Calculated properties

* PbBa<sub>4</sub>O<sub>5</sub> (I4): WC (remark: doubtful: it includes the strain energy of another functional's geometry) E<sub>form</sub> -2.45 eV per atom
* SnAgNaMgS<sub>4</sub> (I-4): r²SCAN E<sub>form</sub> -0.92 eV per atom
* Ge<sub>0.625</sub>Cu<sub>0.375</sub>Se (Pnma), random solid solution: r²SCAN+rVV10 (remark: The cell didn't keep the structure that is given, since its atoms moved up to 1.9 Å from their sites, so its values are those of a distorted form) E<sub>form</sub> -0.14 eV per atom
* Sn<sub>2</sub>SbSe (P4mm): r²SCAN+rVV10 E<sub>form</sub> -0.21 eV per atom
* Al<sub>3</sub>Mo<sub>4</sub>Ti (Im-3m): r²SCAN E<sub>form</sub> 0.00 eV per atom
* Ga3AlP2As2 (R3m): r²SCAN E<sub>form</sub> -0.53 eV per atom
* Zn<sub>3</sub>Ag<sub>4</sub>Mg<sub>4</sub> (I4/mmm): r²SCAN E<sub>form</sub> -0.12 eV per atom
* PtY<sub>2</sub>Ge<sub>6</sub> (Amm2): r²SCAN E<sub>form</sub> -0.57 eV per atom
* TaSi<sub>2</sub>C<sub>3</sub> (P3m1): LDA+SOC (remark: doubtful: it includes the strain energy of another functional's geometry) E<sub>form</sub> 0.02 eV per atom
* GaY<sub>3</sub>O (Pm-3m): HSE (remark: doubtful: it includes the strain energy of another functional's geometry) E<sub>form</sub> -1.49 eV per atom
* Pt<sub>3</sub>U (P6<sub>3</sub>/mmc): r²SCAN E<sub>form</sub> -0.88 eV per atom
* ordered KAl<sub>0.5</sub>Ga<sub>0.5</sub>Se<sub>2</sub> (C2), C2 order with 33% unlike pairs: PET-OMAD-S (machine-learned potential) E<sub>form</sub> -1.01 eV per atom
* PtSSe (Cm): r²SCAN+D3(BJ) E<sub>form</sub> -0.47 eV per atom
* VWSe<sub>4</sub> (Cmm2): r²SCAN+rVV10 E<sub>form</sub> -0.68 eV per atom
* YSeF (P2<sub>1</sub>/m): r²SCAN E<sub>form</sub> -3.20 eV per atom
* GaCr(BO3)2 (R-3): r²SCAN+U E<sub>form</sub> -2.49 eV per atom
* CsInBr3 (Fm-3m): AM05 E<sub>form</sub> -1.43 eV per atom
* Ta<sub>16</sub>Ba<sub>13</sub>O<sub>48</sub> (P4/mmm): r²SCAN E<sub>form</sub> -3.20 eV per atom
* PdLaP (F-43m): SCAN+rVV10 E<sub>form</sub> -1.12 eV per atom
* Ag2AlSn3Ge3 (Pmma): r²SCAN E<sub>form</sub> 0.04 eV per atom
* InGe<sub>3</sub> (I4/mmm): RPA@r²SCAN E<sub>form</sub> 0.44 eV per atom
* BiPTe<sub>2</sub>S (P2/m): HSE06+D3(BJ) E<sub>form</sub> -0.06 eV per atom
* Ga<sub>2</sub>Ni<sub>3</sub>Mn (P-3m1): HSE (remark: doubtful: it includes the strain energy of another functional's geometry) E<sub>form</sub> -0.42 eV per atom
* Bi<sub>4</sub>Sc<sub>5</sub>Te (I4/m): r²SCAN+rVV10 E<sub>form</sub> -0.96 eV per atom
* MgSc<sub>3</sub>N (Pm-3m): r²SCAN E<sub>form</sub> -0.89 eV per atom
* Zn<sub>6</sub>CdS<sub>7</sub> (R3m): HSE (remark: doubtful: it includes the strain energy of another functional's geometry) E<sub>form</sub> -0.90 eV per atom
* CoMnV<sub>2</sub> (P4/mmm): r²SCAN E<sub>form</sub> -0.14 eV per atom
* Al4Te3SeAt4 (P1): rVV10 E<sub>form</sub> -0.57 eV per atom
* AgMg3Zn2 (Amm2): HSE E<sub>form</sub> -0.09 eV per atom
* K4MgPtS4 (Pccm): HSE E<sub>form</sub> -1.16 eV per atom
* SrLaN4 (C2): GGA-PBEsol E<sub>form</sub> -0.83 eV per atom
* Pb<sub>7</sub>MgSSe<sub>7</sub> (P3m1): LDA (remark: doubtful: it includes the strain energy of another functional's geometry) E<sub>form</sub> -0.42 eV per atom